Q: What does r²SCAN give for the (0001) surface of La2Pd3AuSn2 [P3m1] (ending in half a plane of Au over La and, on the other side, ending in half a plane of Au over Sn)?
A: The surface energy γ̄ (mean of top and bottom surfaces) is 1.01 J/m^2 and the mean direction-averaged surface stress (tensile positive) is 1.1 N/m.

Task: estimate the r²SCAN result for BaAgSn2 [Cmcm].
Answer: 400–700 nm absorption cross section per volume of a sphere in water in the small-particle limit 19 μm²/μm³ and 700–1350 nm absorption cross section per volume of a sphere in water in the small-particle limit 8.0 μm²/μm³

Task: estimate the r²SCAN result for Sc6SnAs2S3 [C2/m].
Answer: DOS at EF with SOC 0.37 per eV per atom

Q: What does r2SCAN+rVV10 give for rhombohedral Sb2Te3 (0001) on top of cubic PbSe (111)?
A: The W_sep is 0.36 J/m^2 and the shortest interatomic distance across the interface is 3.45 Å.

Task: estimate the r²SCAN result for HfRhCuSn [F-43m].
Answer: C44 72.50 GPa and ν (Hill average) 0.418

Task: estimate the r2SCAN+rVV10 result for BiTiO3Cl [C2/m].
Answer: energy above the convex hull 38 meV/atom, cohesive energy 5.29 eV/atom, mass density 5.95 g/cc and DFT+SOC formation energy -2.324 eV/atom

Q: What does r²SCAN give for Ti5Ge3 [P6_3/mcm]?
A: The mass density is 5.92 g/cc, the decomposition energy (negative if stable) is -44 meV/atom, the cohesive energy is 5.12 eV/atom and the density of states at the Fermi level is 0.55 per eV per atom.

Task: estimate the r2SCAN+D4 result for TiSeCl [Pnma].
Answer: maximum local moment m_max 0.72 μ_B, saturation magnetisation μ_0M_s 0.00 T, magnitude of the spin polarization at the Fermi level 0.00 % and energetic preference for ferromagnetism over the lowest-lying alternative ordering -21 meV per magnetic atom

Q: What does r2SCAN + spin-orbit coupling give for holes in chalcopyrite AgAlSe2 [I-42d]?
A: The largest ratio of power factor to scattering time at room temperature is 21 ×10¹⁰ W/(m K² s), the largest ratio of power factor to scattering time at 600 K is 38 ×10¹⁰ W/(m K² s) and the largest ratio of power factor to scattering time at 900 K is 44 ×10¹⁰ W/(m K² s).

Q: What does r2SCAN+rVV10 give for BaZrBr6 [C2/m]?
A: The shortest Zr–Br bond length is 2.60 Å and the shortest Ba–Br bond length is 3.21 Å.

Q: What does r²SCAN give for a dilute Rh solute in rock-salt TaC [Fm-3m] (remark: it replaces Ta)?
A: The heat of solution ΔH_sol at the solubility limit is 2.98 eV and the ΔV on adding the solute is -0.8 Å³ per solute atom.

Q: What does r2SCAN+SOC give for Sc2Au3Zn [P-3m1]?
A: The formation energy is -0.75 eV/atom.